Calculated properties

When FeHfCl6 [C2/c] is calculated with r2SCAN+U+rVV10, the magnetic moment per atom is 0.00 Bohr magnetons per atom. When TiTaN2 [P-6m2] is calculated with r2SCAN, the magnetic moment per atom is 0.23 Bohr magnetons per atom. When Ti2RhAu [I4/mmm] is calculated with r2SCAN, the magnetic moment per atom is 0.00 Bohr magnetons per atom. We ran r2SCAN0 on BaCa7Te8F48 [I4mm] and found that its magnetic moment per atom is 0.00 Bohr magnetons per atom. When Sr4FeSbO8 [Cmmm] is calculated with r2SCAN+U, the magnetic moment per atom is 0.00 Bohr magnetons per atom. When SrIr2O5 [Pbcm] is calculated with r2SCAN (remark: the magnetic order is undecided), the magnetic moment per atom is 0.15 Bohr magnetons per atom. We ran r2SCAN on Ga5P3Te3 [Pmm2] and found that its magnetic moment per atom is 0.00 Bohr magnetons per atom. We ran r2SCAN on V11ReSi4 [P-4m2] and found that its magnetic moment per atom is 0.00 Bohr magnetons per atom.